DFT results

When NiMn2Cr (No. 225) is calculated with RPA@PBEsol (remark: doubtful: it includes the strain energy of another functional's geometry), the formation energy from the elements is -0.03 eV per atom.
We ran r2SCAN+rVV10 on Ir2Si3 (No. 194) and found that its formation energy from the elements is -0.56 eV per atom.
When Sc6Mg2O (No. 225) is calculated with DFT-PBEsol, the formation energy from the elements is -0.69 eV per atom.
We ran DFT-r2SCAN on CuSc2P4O14 (No. 14) and found that its formation energy from the elements is -2.67 eV per atom.
When Sr5Ga2Bi6 (Pbam) is calculated with r2SCAN+rVV10, the formation energy from the elements is -0.81 eV per atom.
We ran DFT-r2SCAN on Ti2KSbO6 (No. 28) and found that its formation energy from the elements is -2.64 eV per atom.
When Ni2LaBaAs2 (No. 164) is calculated with PET-OMat-S (machine-learned potential), the formation energy from the elements is -0.90 eV per atom.
When AlIrBe4 (No. 216) is calculated with DFT-HSE06, the formation energy from the elements is -0.69 eV per atom.
We ran TM on Ru6Al5Si (Cmmm) (remark: doubtful: it includes the strain energy of another functional's geometry) and found that its formation energy from the elements is -0.71 eV per atom.
When Mg4VO5 (I4/m) is calculated with DFT-HSE06, the formation energy from the elements is -2.73 eV per atom.
We ran DFT-r2SCAN on CaHfPt2 (P4/mmm) and found that its formation energy from the elements is -1.08 eV per atom.
When Y2VAu3 (R-3m) is calculated with DFT-r2SCAN, the formation energy from the elements is -0.51 eV per atom.
When NbHfB2 (No. 38) is calculated with DFT-r2SCAN, the formation energy from the elements is -0.82 eV per atom.
We ran r2SCAN+rVV10 on EuSrTe2 (No. 166) and found that its formation energy from the elements is -2.00 eV per atom.
We ran DFT-r2SCAN on MnCo2Ga3Ge2 (R-3m) and found that its formation energy from the elements is -0.04 eV per atom.
We ran DFT-HSE06 on IrCaO4 (No. 13) and found that its formation energy from the elements is -1.41 eV per atom.